First-principles data

crystal, symmetry, functional, result
intermetallic MoNi2, #63, DFT (PBEsol), volume of the unit cell (Z = 4) 142.7 Å³; volume per atom 11.89 Å³
Ga5PAs3Sb, R3m, N12, unit cell volume (hexagonal axes) 693.8 Å³; number of formula units Z 3
potassium lithium molybdenum chloride KLiMoCl6, #216, SevenNet-l3i5 (machine-learned potential), volume of the conventional unit cell (36 atoms) 939.7 Å³; volume per atom 26.10 Å³
zinc-blende GaN, F-43m, r2SCAN meta-GGA, unit cell volume 90.99 Å³; number of atoms in the cell 8; volume per atom 11.37 Å³
intermetallic CaZrIrAl, #216, MACE-MPA-0 (machine-learned potential), unit cell volume 293.0 Å³; number of formula units Z 4; volume per atom 18.31 Å³
SnTeSe, Pnma, r2SCAN+rVV10, cell volume (12 atoms) 382.6 Å³
rhodochrosite (manganese carbonate), -, B3LYP, unit-cell volume (hexagonal axes) 317.7 Å³; number of formula units Z 6
intermetallic CaMgAgAu4, #119, r2SCAN meta-GGA, unit cell volume (Z = 2) 272.3 Å³; volume per atom 19.45 Å³
CsGeLiSe3, #12, r2SCAN+rVV10, unit cell volume (Z = 4) 818.9 Å³
NiAs-type platinum monobismuthide, -, DFT (PBEsol), conventional cell volume 90.38 Å³; number of atoms in the cell 4
diamond-cubic germanium, #227, GFN1-xTB (tight binding), unit cell volume 195.2 Å³; number of atoms in the cell 8
strontium rhodium silver antimonide Sr2Rh3AgSb4, #115, r2SCAN meta-GGA, cell volume 229.3 Å³; number of atoms in the cell 10
SSeSi, #65, rVV10, volume of the conventional unit cell (12 atoms) 299.1 Å³
2H-copper indium oxide, #194, WC, cell volume V (Z = 2) 108.9 Å³
Rb2BrF, P4/mmm, revPBE, cell volume 143.6 Å³; number of formula units Z 1
ordered Cd0.5Mg0.5Se, #156, SevenNet-0 (machine-learned potential), volume of the conventional unit cell (16 atoms) 455.6 Å³
CaMgGe2Al, I-4m2, MACE-MPA-0 (machine-learned potential), unit cell volume (Z = 2) 215.0 Å³; volume per atom 21.50 Å³
gallium aluminum antimonide Ga2AlSb3, #119, DFT (PBEsol), cell volume 345.9 Å³; number of atoms in the cell 12
In2GaPSb2, Imm2, DFT (PBE), cell volume 372.8 Å³; number of formula units Z 2; volume per atom 31.06 Å³
intermetallic Pt2CdGa2, #164, HISS, conventional cell volume (5 atoms) 87.52 Å³
Ta2Re4W, C2/m, MACE-MPA-0 (machine-learned potential), conventional cell volume 222.4 Å³; number of atoms in the cell 14
intermetallic TiAu2Zn2, #63, BEEF-vdW, unit cell volume (Z = 4) 334.1 Å³; volume per atom 16.70 Å³
intermetallic Y4HfRh5, #123, MACE-MPA-0 (machine-learned potential), volume of the conventional unit cell (Z = 1) 197.9 Å³
copper germanide (Cu3Ge), #139, DFT (PBEsol), unit-cell volume 97.75 Å³; number of atoms in the cell 8
lanthanum chromium germanide LaCrGe3, #194, DFT (PBE), volume of the conventional unit cell 192.3 Å³; number of atoms in the cell 10
TiNbRh6Tl4, Cmmm, PET-MAD-S 1.6 (machine-learned potential), volume of the unit cell (Z = 2) 415.3 Å³
B3Br2ClO9Sn6, #146, LAK, unit-cell volume (hexagonal axes) 1256 Å³; number of formula units Z 3; volume per atom 19.94 Å³
Cs2O11Pb2Si4, #2, r2SCAN meta-GGA, cell volume V 337.8 Å³; number of formula units Z 1
hafnium gallium silicide Hf2GaSi3, #166, optB88-vdW, volume of the conventional unit cell (hexagonal axes) 290.4 Å³; number of atoms in the cell 18
TbScO3, Pnma, r2SCAN meta-GGA, unit cell volume 246.2 Å³; number of atoms in the cell 20
intermetallic Sc2CuGa3, #156, DFT (PBEsol), cell volume (Z = 1) 100.6 Å³
TaV2N3, R32, DFT (PBEsol), volume of the conventional unit cell (hexagonal axes) 165.4 Å³; number of atoms in the cell 18